First-principles data

At the r2SCAN meta-GGA level, tetragonal MgSr₄Ba₅ in #123 shows a volume of the conventional unit cell (10 atoms) of 580.5 Å³. At the r2SCAN+rVV10 level, monoclinic ZrAgCsTe₃ in #11 shows a volume of the conventional unit cell (12 atoms) of 407.8 Å³. According to EAM (force field), trigonal Co₅Fe in #164 has a volume of the conventional unit cell of 67.11 Å³, a number of formula units Z of 1 and a volume per atom of 11.19 Å³. At the r2SCAN+rVV10 level, monoclinic AlSrLi₃S₄ in #11 shows a volume of the conventional unit cell of 383.8 Å³, a number of atoms in the cell of 18 and a volume per atom of 21.32 Å³. According to GGA-PBEsol, Cd4PbTe5 in R3m has a volume of the conventional unit cell (hexagonal axes) of 1089 Å³ and a number of formula units Z of 3. At the GGA-PBE level, MgBe2F6 in I-42m shows a volume of the conventional unit cell of 792.0 Å³ and a number of formula units Z of 4. According to r2SCAN meta-GGA, CaSc2TiO6 in R3 has a volume of the conventional unit cell (hexagonal axes, Z = 3) of 355.5 Å³ and a volume per atom of 11.85 Å³. At the GGA-PBE level, tetragonal MnCuCs₂S₄ in #82 shows a volume of the conventional unit cell of 450.6 Å³ and a number of formula units Z of 2. At the GGA-PBEsol level, monoclinic Au₂ThK₂Te₄ in #12 shows a volume of the conventional unit cell (18 atoms) of 596.6 Å³. At the DFT-LDA level, rhombohedral Cu₃Hg₂S₃Te₂ in #160 shows a volume of the conventional unit cell (hexagonal axes) of 658.5 Å³ and a number of atoms in the cell of 30. At the r2SCAN+rVV10 level, alpha-PbO in #129 shows a volume of the conventional unit cell of 79.30 Å³, a number of formula units Z of 2 and a volume per atom of 19.83 Å³. At the MACE-MPA-0 (machine-learned potential) level, monoclinic AuCuBa₂As₂ in #12 shows a volume of the conventional unit cell (Z = 4) of 647.7 Å³. According to r2SCAN+U, tetragonal TiFeSbO₆ in #102 has a volume of the conventional unit cell of 196.0 Å³ and a number of atoms in the cell of 18. At the HSE06 hybrid DFT level, L12 Fe3Al in Pm-3m shows a volume of the conventional unit cell of 51.61 Å³ and a number of atoms in the cell of 4. At the r2SCAN meta-GGA level, tetragonal InMg₂Ca₂ in #139 shows a volume of the conventional unit cell of 282.0 Å³ and a number of atoms in the cell of 10. At the r2SCAN+D4 level, AlTa₂C MAX phase in #194 shows a volume of the conventional unit cell (Z = 2) of 113.5 Å³ and a volume per atom of 14.19 Å³. According to r2SCAN+rVV10, GeSe in Pmmn has a volume of the conventional unit cell (Z = 2) of 90.12 Å³ and a volume per atom of 22.53 Å³. At the MACE-MPA-0 (machine-learned potential) level, hexagonal Co₆TiSi₆ in #191 shows a volume of the conventional unit cell (13 atoms) of 154.4 Å³ and a volume per atom of 11.87 Å³. At the r2SCAN meta-GGA level, trigonal Al₂Ga₄P₅Sb in #156 shows a volume of the conventional unit cell (12 atoms) of 260.5 Å³. According to MACE-MPA-0 (machine-learned potential), cubic Co₂SiO₄ in #227 has a volume of the conventional unit cell (Z = 8) of 560.0 Å³. According to r2SCAN+U+rVV10, monoclinic Mn₂NaKO₄ in #6 has a volume of the conventional unit cell of 96.72 Å³ and a number of formula units Z of 1. At the r2SCAN meta-GGA level, Li2Zr2P3 in R-3m shows a volume of the conventional unit cell (hexagonal axes, Z = 3) of 364.6 Å³. At the r2SCAN meta-GGA level, tetragonal CuCrSrAs₂ in #119 shows a volume of the conventional unit cell of 205.2 Å³ and a number of formula units Z of 2. According to PET-OMAD-S (machine-learned potential), cubic Au₄GeSb₃ in #221 has a volume of the conventional unit cell (Z = 1) of 175.3 Å³. At the r2SCAN meta-GGA level, tetragonal CrV₅Ge₂ in #115 shows a volume of the conventional unit cell of 104.8 Å³ and a number of formula units Z of 1. At the rVV10 level, rhombohedral P₂Sb₂S₃ in #166 shows a volume of the conventional unit cell (hexagonal axes, Z = 3) of 466.5 Å³. At the r2SCAN meta-GGA level, orthorhombic AgCuLa₂Sr₂O₈ in #38 shows a volume of the conventional unit cell (Z = 2) of 389.3 Å³. At the HSE06 hybrid DFT level, tetragonal PdPtGe₄ in #123 shows a volume of the conventional unit cell (Z = 1) of 108.6 Å³. According to r2SCAN+rVV10, cubic EuNaFr₂Cl₆ in #225 has a volume of the conventional unit cell (40 atoms) of 1252 Å³. At the HSE06 hybrid DFT level, tetragonal AlZn₂Au in #119 shows a volume of the conventional unit cell (8 atoms) of 125.8 Å³. According to r2SCAN+rVV10, rhombohedral CoFeLa₂ in #160 has a volume of the conventional unit cell (hexagonal axes, 12 atoms) of 310.9 Å³. At the GGA-PBE level, Rb2HgO2 in I4/mmm shows a volume of the conventional unit cell of 258.3 Å³, a number of atoms in the cell of 10 and a volume per atom of 25.83 Å³.